Calculated properties

* monoclinic ZnSeO3·H2O (P21/c): r²SCAN+rVV10 average vibrational frequency of the zinc atoms 167 cm^-1, average vibrational frequency of the hydrogen atoms 1695 cm^-1, average vibrational frequency of the selenium atoms 257 cm^-1, average vibrational frequency of the oxygen atoms 424 cm^-1
* monoclinic ordered YZnIn0.5Al0.5 (Cm): r2SCAN density ρ 5.77 g/cm3
* rock-salt indium arsenide (Fm-3m): r2SCAN intraband plasma frequency Ω_p 6.8 eV, RMS Fermi speed 0.85 ×10⁶ m/s, density of states at the Fermi level for both spins 0.56 per eV per atom, electron-phonon interaction constant λ_el-ph 1.11, transport electron-phonon coupling constant 1.59, phonon energy ħω where cumulative λ_tr(ω) reaches λ_tr/2 9.4 meV
* La3Ir4Al7 (C2/m): r2SCAN n(Al 3p) per atom summed over filled states 2.0, occupied Al 3p band center relative to the Fermi level -3.38 eV
* trigonal Pd2Pt7 (P-31m): r2SCAN ΔE_f -0.02 eV per atom
* monoclinic Mg2CoRhGa3 (Cm), superlattice with 1/1 periodicity: LDA theoretical band gap 0.00 eV
* BaSrAgInP2H2 (Pmna): r2SCAN ΔE_f -0.67 eV per atom
* orthorhombic BaSr2Ga4 (Immm): r2SCAN λ_dip (reflectance) 530 nm, reflectivity at the dip wavelength 39 %
* As2Te2S (R-3m): r²SCAN+D3 E_exf 22.0 meV/Å^2
* orthorhombic TiNb11 (Cmmm), -1% axial strain in the [100] direction: PBEsol (remark: doubtful: the k-mesh, or the interpolation on it, may be too coarse) strain energy 0.646 meV/atom, tension-positive uniaxial stress -0.707 GPa
* monoclinic dithallium tritelluride (C2/c): r²SCAN + SOC (remark: The undoped crystal's own electrons and holes change the coefficient by 10 μV/K or more up to 10¹⁸ per cm³ at 600 K and up to 10¹⁹ at 900 K, and the second set's often at heavier doping and lower temperature too. Those values, of which some even have their sign reversed, hang on the gap, and on giving electrons and holes the same relaxation time. r2SCAN usually makes a gap too narrow. HSE06 gives these bands a gap of 0.68 eV) σ/τ (undoped, best-conducting axis, 300 K) 0.00016 ×10¹⁸ per Ω m s, σ/τ (undoped, best-conducting axis, 600 K) 0.080 ×10¹⁸ per Ω m s, σ/τ (undoped, best-conducting axis, 900 K) 0.85 ×10¹⁸ per Ω m s, electrical conductivity divided by relaxation time (undoped, second-best conducting axis, 300 K) 8.6e-05 ×10¹⁸ per Ω m s, electrical conductivity divided by relaxation time (undoped, second-best conducting axis, 600 K) 0.041 ×10¹⁸ per Ω m s, electrical conductivity divided by relaxation time (undoped, second-best conducting axis, 900 K) 0.46 ×10¹⁸ per Ω m s
* In4SbSe3 (I4/mmm): r²SCAN+rVV10 occupied Sb 5p band center relative to the Fermi level -3.25 eV, n(Se 4p) per atom summed over filled states 4.5, occupied Se 4p band center relative to the Fermi level -3.65 eV
* monoclinic sodium cadmium sulfate (C2/c): r2SCAN ratio of bulk modulus to shear modulus 1.87, longitudinal wave speed c_L 4.77 km/s, speed of sound (transverse waves) 2.66 km/s, Debye sound velocity v_D 2.96 km/s, Θ_D 381 K, minimum lattice thermal conductivity κ_min 1.0 W m-1 K-1
* ZrRhGa4 (Cmcm): r2SCAN interband part of Im ε(ω) at a photon energy of 0.5 eV 44, interband part of Im ε(ω) at a photon energy of 0.75 eV 43, interband part of Im ε(ω) at a photon energy of 1 eV 34, interband part of Im ε(ω) at a photon energy of 1.25 eV 30, interband part of Im ε(ω) at a photon energy of 1.5 eV 31, interband part of Im ε(ω) at a photon energy of 2 eV 28
* CoNi2Ga6 (P-3m1): r2SCAN plasma energy 5.92 eV, v_F,rms 6.48 ×10⁵ m/s, bulk resistivity × electron mean free path 9.75 ×10⁻¹⁶ Ω m², min. plasma freq. 5.74 eV, max. plasma freq. 6.00 eV, product of resistivity and electron mean free path along the most favourable axis 9.43 ×10⁻¹⁶ Ω m²
* orthorhombic ordered YTe0.75Se0.25 (Cmmm): r²SCAN+rVV10 electric field gradient (EFG) V_zz at selenium nuclei 0.93 ×10²¹ V/m², EFG asymmetry (Se) 0.99
* monoclinic NiAsO3 (P21/c): r²SCAN+U V/N 12.0 Å³ per atom
* Ba0.5Sr0.5HfO3/PbSnO3 heterojunction, coherently strained to (001)-oriented PbSnO3: a dielectric-dependent hybrid + SOC valence-band edge of Ba0.5Sr0.5HfO3 above that of PbSnO3 -0.965 eV, theoretical band gap E_g of Ba0.5Sr0.5HfO3 6.009 eV, theoretical band gap E_g of PbSnO3 3.003 eV
* monoclinic CoSbS4 (C2/m): LMBJ average electron effective mass 0.86 mₑ
* γ-tantalum oxynitride(100) slab, outermost layer N, subsurface Ta, from the bulk band edges: r2SCAN surface electron affinity (EA) 4.42 eV
* cubic ordered Mg0.75Zn0.25S (P-43m), holes: r²SCAN + SOC maximum power factor divided by relaxation time at room temperature 24 ×10¹⁰ W/(m K² s), maximum power factor divided by relaxation time at 600 K 62 ×10¹⁰ W/(m K² s), maximum power factor divided by relaxation time at 900 K 87 ×10¹⁰ W/(m K² s)
* matlockite-type barium fluorochloride (P4/nmm), electrons in the conduction band: HSE06 + SOC thermopower S with 1e+18 carriers/cm³ at 600 K -511 uV/K, thermopower S with 1e+19 carriers/cm³ at 600 K -315 uV/K, thermopower S with 1e+20 carriers/cm³ at 600 K -136 uV/K
* orthorhombic magnesium cyanamide (Pnma), under an applied pressure of 6 GPa: PBEsol lowest q = 0 optical phonon frequency ν_opt (minus sign if imaginary) 112.2 cm^-1, average lattice thermal conductivity at room temperature 20.49 W m-1 K-1, direction-averaged lattice contribution to the thermal conductivity at room temperature with every element isotopically pure 21.18 W m-1 K-1
* Er2Al (Pnma): r2SCAN erbium 5d density of states at the Fermi energy per eV per erbium atom 0.81, aluminum 3p density of states at the Fermi energy per eV per aluminum atom 0.32
* Rb2AgNbS4 (Fddd): r²SCAN+rVV10 lattice vibrational free energy at 50 K 30 meV/atom, lattice vibrational free energy at 100 K 23 meV/atom, lattice vibrational free energy at 200 K -2 meV/atom, lattice vibrational free energy at 298 K -37 meV/atom, lattice vibrational free energy at 600 K -189 meV/atom, lattice vibrational free energy at 1000 K -449 meV/atom
* Cs2SnSb2S6 (P-3): r²SCAN+rVV10 electron effective mass in the ab plane 0.40 mₑ, electron mass parallel to the c-axis 2.3 mₑ
* tetragonal ThNi2B2C (I4/mmm): PBEsol + SOC intraband plasma frequency Ω_p 5.1 eV, RMS Fermi speed 0.45 ×10⁶ m/s, density of states at the Fermi level for both spins 0.55 per eV per atom, electron-phonon interaction constant λ_el-ph 0.63, transport electron-phonon coupling constant 0.65, phonon energy ħω where cumulative λ_tr(ω) reaches λ_tr/2 21 meV
* monoclinic RbV2SbO8 (C2/m): r²SCAN shifted to the HSE06 gap zero-frequency electronic refractive index 1.83, electronic contribution to the dielectric constant 3.34, refractive index at a wavelength of 589 nm 1.87, long-wavelength birefringence 0.105, birefringence (λ = 589 nm) 0.111, V-number 27
* tetragonal lithium chloride(001) slab (P42/mnm), t_film = 11.8 Å: r²SCAN+D4 surface energy γ 0.32 J/m^2
* monoclinic YNb(PO4)2(SO4) (Cc): r2SCAN electric field gradient (EFG) V_zz at yttrium nuclei 10.2 ×10²¹ V/m², EFG asymmetry (Y) 0.34, electric field gradient (EFG) V_zz at niobium nuclei -8.95 ×10²¹ V/m², EFG asymmetry (Nb) 0.49, Nb quadrupolar coupling constant C_Q (absolute value) 69.3 MHz, highest-frequency Nb NQR line 11.3 MHz
* HfAuAl (Amm2): HSEsol V/N 17.7 Å³ per atom
* rhombohedral Mg2NiCr3S8 (R-3m), 600 K: r2SCAN (remark: metallic, and in good metals electrons carry most of the heat; the lattice part leaves out scattering by electrons, so may be too high) κ_L along a 3.4 W m-1 K-1, κ_ph ∥ b 3.4 W m-1 K-1, c-axis lattice thermal conductivity 2.3 W m-1 K-1